First-principles data

DFT (r2SCAN) gives PbS$_5$Sn$_4$ (I4/mmm) a unit cell volume of 501.2 Å³, a number of formula units Z of 2 and a volume per atom of 25.06 Å³. SevenNet-l3i5 (machine-learned potential) gives Ag$_2$BrCl$_2$Cs (Cmcm) a unit cell volume of 829.7 Å³ and a number of formula units Z of 4. DFT (r2SCAN) gives Li$_4$NdSe$_8$Tm$_3$ (R$\bar{3}$m) a unit cell volume (hexagonal axes) of 1107 Å³, a number of formula units Z of 3 and a volume per atom of 23.07 Å³. PET-OMat-S (machine-learned potential) predicts that C$_2$Ti$_2$W (R3m) has a unit cell volume (hexagonal axes) of 175.7 Å³ and a number of atoms in the cell of 15. N12 predicts that In3GaAlAsSb4 (Pm) has a unit cell volume (20 atoms) of 619.2 Å³. DFT (r2SCAN) gives NdPdSn (Pnma) a unit cell volume (12 atoms) of 282.1 Å³ and a volume per atom of 23.51 Å³. DFT (r2SCAN) gives Ti2VMo2 (I4/mmm) a unit cell volume (Z = 2) of 155.8 Å³. LAK gives Si$_3$Y$_5$ (P6$_3$/mcm) a unit cell volume (Z = 2) of 403.4 Å³. r2SCAN+D4+SOC predicts that La$_4$S$_4$SeTe (C2/m) has a unit cell volume of 689.4 Å³ and a number of formula units Z of 2. HSE12 predicts that Ag3Ga (Pm-3m) has a unit cell volume (Z = 1) of 69.08 Å³. DFT (r2SCAN) predicts that Hf$_3$Sc$_5$ (Pmm2) has a unit cell volume of 189.4 Å³ and a number of atoms in the cell of 8. vdW-DF-cx gives AuLaO$_3$ (Pm$\bar{3}$m) a unit cell volume of 70.74 Å³ and a number of formula units Z of 1.